[DFT (r2SCAN)] a-Ta36W64 (remark: a learned potential made the glass; some cells are partly ordered): lattice vibrational entropy at room temperature = 4.62 k_B per atom, E_ZPE = 24.9 meV atom⁻¹
[r2SCAN+rVV10] non-crystalline Ge5Sb32Se63 (remark: a learned potential made the glass): lattice vibrational entropy at room temperature = 5.30 k_B per atom, E_ZPE = 22.9 meV atom⁻¹